Calculated properties

cubic K₂Se (111) with a cubic KBr (100) overlayer
functional: r2SCAN+rVV10
separation work: 0.252 J m⁻²
minimum interfacial distance: 3.17 Å
interface dipole potential step ΔV: 0.719 eV

tetragonal Sr₄As₂O (001) with a fcc Au (111) overlayer
functional: r2SCAN+rVV10
remark: this method failed a lab check: work of separation
separation work: 1.35 J m⁻²

rhombohedral RbLuO₂ (0001) with an orthorhombic Zr₃AlN (001) overlayer
functional: r2SCAN+rVV10
remark: this method failed a lab check: work of separation
separation work: 0.36 J m⁻²

cubic ScAuSn (110) with a cubic La₂Hf₂O₇ (110) overlayer
functional: r2SCAN+rVV10
separation work: 1.02 J m⁻²
minimum interfacial distance: 1.93 Å
interface dipole potential step ΔV: -1.35 eV

monoclinic MgV₂O₆ (001) with an orthorhombic Ca₂Sn (101) overlayer
functional: r2SCAN+rVV10
separation work: 1.95 J m⁻²
minimum interfacial distance: 2.20 Å
interface dipole potential step ΔV: -1.54 eV

zinc-blende ZnTe (110) with an α-Ta (110) overlayer
functional: r2SCAN+rVV10
remark: this method failed a lab check: work of separation
separation work: 2.03 J m⁻²

cubic Si (110) with a monoclinic Sr₂B₂O₅ (001) overlayer
functional: r2SCAN+rVV10
separation work: 1.34 J m⁻²
minimum interfacial distance: 1.82 Å
interface dipole potential step ΔV: -4.21 eV

Fm-3m Au(110) on P21/c Ba3As14(010)
functional: r2SCAN+rVV10
remark: this method failed a lab check: work of separation
separation work: 1.11 J m⁻²

Fm-3m NaCl(110) on Pnma Sb2Se3(101), fit 3
functional: r2SCAN+rVV10
separation work: 0.201 J m⁻²
minimum interfacial distance: 3.18 Å
interface dipole potential step ΔV: -0.0153 eV

Pm-3m ScAl3(111) on P63/mmc Cr2AlC(0001)
functional: r2SCAN+rVV10
separation work: 4.83 J m⁻²
minimum interfacial distance: 2.62 Å
ΔΦ (film relative to the substrate): -0.31 eV

Cmcm Sr2Ta2O7(010) on P-4m2 AlInAs2(001) [zincblende (100)], fit 2
functional: r2SCAN+rVV10
separation work: 0.707 J m⁻²
minimum interfacial distance: 2.26 Å
interface dipole potential step ΔV: -0.415 eV

SiC (110) (F-43m) with a hexagonal C (0001) overlayer
functional: r2SCAN+rVV10
remark: this method failed a lab check: work of separation
separation work: 0.37 J m⁻²

tetragonal K₂HgO₂ (001) with a cubic NaCl (100) overlayer, lattice match 2
functional: r2SCAN+rVV10
separation work: 0.216 J m⁻²
minimum interfacial distance: 2.28 Å
interface dipole potential step ΔV: 1.11 eV

trigonal CaMg₂Bi₂ (0001) with an orthorhombic TiSi (001) overlayer
functional: r2SCAN+rVV10
remark: this method failed a lab check: work of separation
separation work: 1.24 J m⁻²

rhombohedral CaCN₂ (01-12) with a tetragonal CuBSe₂ (101) overlayer
functional: r2SCAN+rVV10
separation work: 0.60 J m⁻²
minimum interfacial distance: 2.00 Å
interface dipole potential step ΔV: 1.03 eV

cubic GaP (110) with a cubic Laves phase NdPt₂ (110) overlayer
functional: r2SCAN+rVV10
remark: this method failed a lab check: work of separation
separation work: 2.09 J m⁻²